DFT results

Formula & Symmetry & Case & Theory & Remark & Result \\
\hline
LaZnGa$_{3}$ & P2$_{1}$/m & - & BEEF-vdW & doubtful: it includes the strain energy of another functional's geometry & energy of formation -0.42 eV/atom \\
Sr$_{2}$Pd$_{2}$As & C2/m & - & r²SCAN+rVV10 & - & nearest neighbours (Pd–As) 2.47 Å; nearest neighbours (Sr–Pd) 3.10 Å \\
KLi$_{3}$PbO$_{4}$(114) slab & P-1 & top layer KLi$_{3}$PbO$_{4}$, then KLi$_{3}$PbO$_{4}$, from the bulk band edges & HSE06 & - & surface electron affinity 3.10 eV \\
TaCo$_{2}$Ni & R-3m & - & PBEsol & - & lowest optical phonon at the zone centre (negative if imaginary) 104.0 cm⁻¹ \\
NaIn3P2Te2 & P-4m2 & - & WC & doubtful: the gap is so narrow that the bands may be inverted & mean electron mass 0.09 m_e \\
TiMo$_{8}$ & I4/mmm & - & r2SCAN & - & width of hyperbolic range 0.00 eV; mean interband ε2 from 800 to 2500 nm 42 \\
SiPN$_{3}$ & Cc & - & r2SCAN & - & elastic constant (C44) 75.1 GPa; elastic constant (C55) 151 GPa; elastic constant (C66) 88.8 GPa; elastic constant (C15) -2.8 GPa; elastic constant (C25) -2.6 GPa; elastic constant (C35) 1.0 GPa \\
Mg2NiZn2 & C2/c & - & r2SCAN & - & resistivity times mean free path along worst axis 16.1 ×10⁻¹⁶ Ω m² \\
Ti$_{4}$TaV$_{3}$Mn$_{2}$ & Amm2 & uniaxially strained by +1% along [100] & PET-OMAD-S (machine-learned potential) & - & lowest optical phonon at the zone centre (negative if imaginary) 22.04 cm⁻¹ \\
CuAuO$_{2}$ & C2/m & - & r2SCAN & - & elastic constant (C46) -4.9 GPa \\
Cu2CaGeTe4 & I-4 & - & MACE-MPA-0+D3(BJ) (machine-learned potential) & - & energy of formation -0.27 eV/atom \\
C$_{6}$H$_{15}$NO$_{4}$ & P-3 & - & r²SCAN+rVV10 & - & elastic constant (C15) 1.2 GPa \\
RbAgHgSe2 & C2/m & - & r²SCAN+rVV10 & - & electrons per atom (filled shells, Rb 4p) 6.0; band centre from the valence band top (filled shells, Rb 4p) -11.38 eV; electrons per atom (filled shells, Ag 4d) 9.8; band centre from the valence band top (filled shells, Ag 4d) -3.78 eV; electrons per atom (filled shells, Hg 5d) 9.9; band centre from the valence band top (filled shells, Hg 5d) -7.18 eV \\
Cs$_{2}$Tl$_{2}$PdSn$_{2}$Te$_{9}$ & Fmmm & temperature: 300 & Boltzmann equation in r²SCAN+rVV10 & - & mean lattice thermal conductivity in r2SCAN with dispersion forces at 300 K 0.35 W/(m K); lattice thermal conductivity in its worst direction at 300 K by the Boltzmann equation in r2SCAN 0.27 W/(m K); ratio of the best direction's lattice thermal conductivity to the worst's at 300 K by the Boltzmann equation in r2SCAN 1.75; mean width of the phonons, as a share of their frequency, at 300 K by the Boltzmann equation in r2SCAN 6.82 %; share of the lattice thermal conductivity that is tunnelling between modes at 300 K by the Boltzmann equation in r2SCAN 38.79 % \\
YSc$_{3}$O$_{6}$ & Ia-3 & - & r2SCAN & - & strongest Raman line 415 cm-1; strongest Raman line percent of area 28; strongest Raman line efficiency 120 ×10⁻⁹ per cm per sr; total Raman efficiency 430 ×10⁻⁹ per cm per sr; mean electronic permittivity 4.15 \\
HgP$_{2}$ & P6$_{3}$/mmc & free holes & r²SCAN + spin-orbit coupling & The undoped crystal's own electrons and holes change the coefficient by 10 μV/K or more up to 10¹⁹ per cm³ at 600 K and up to 10²⁰ at 900 K, and the second set's often at heavier doping and lower temperature too. Those values, of which some even have their sign reversed, hang on the gap, and on giving electrons and holes the same relaxation time. r2SCAN usually makes a gap too narrow. HSE06 gives these bands a gap of 0.27 eV & highest power factor over relaxation time (300 K) 61 ×10¹⁰ W/(m K² s); highest power factor over relaxation time (600 K) 140 ×10¹⁰ W/(m K² s); highest power factor over relaxation time (900 K) 210 ×10¹⁰ W/(m K² s) \\
C$_{7}$H$_{5}$FN$_{2}$S & P2$_{1}$/c & - & r²SCAN+rVV10 & - & electrons per atom (filled shells, S 3p) 3.9; band centre from the valence band top (filled shells, S 3p) -3.86 eV; electrons per atom (filled shells, F 2p) 5.3; band centre from the valence band top (filled shells, F 2p) -6.30 eV \\
Ag4SeF2 & P21/m & - & PBEsol & - & density of states within about 0.4 eV of the Fermi level 0.212 states/eV per atom; energy relative to the I4/mmm structure -103.2 meV/atom \\
La$_{4}$Ir & Cmce & - & r2SCAN & - & volume 36.1 Å³/atom \\
FrZn$_{2}$Br$_{5}$ & P2$_{1}$/m & - & r²SCAN+rVV10 & - & electrons per atom (filled shells, Zn 3d) 10; band centre from the valence band top (filled shells, Zn 3d) -5.72 eV; electrons per atom (filled shells, Br 4p) 5.6; band centre from the valence band top (filled shells, Br 4p) -1.41 eV \\
C2/m NiPS$_{3}$(001) grown on P6$_{3}$/mmc WSe$_{2}$(0001) & - & - & r²SCAN+rVV10 with HSE06 band edges & - & valence offset (film less substrate) -1.71 eV; conduction offset (film less substrate) -0.13 eV \\
Na$_{3}$Li$_{3}$MgBr$_{8}$ & R-3m & - & r²SCAN+rVV10 shifted to the HSE06 gap & - & onset of direct absorption at 1 per μm 5.72 eV; theoretical onset above band gap 0.03 eV; onset of direct absorption at 10 per μm 6.57 eV; direct absorption at 589 nm 0.00 per μm; efficiency of an ideal solar cell 0.5 μm thick by direct absorption 0.0 % \\
Sn$_{5}$Te$_{6}$ & C2/m & - & r²SCAN+rVV10 & - & bulk modulus 38 GPa \\
β-Mn-type Mo$_{3}$Al$_{2}$C & - & Al–Mo exchange defect, charge: 0 & r2SCAN & - & energy to exchange two nearby atoms 0.67 eV \\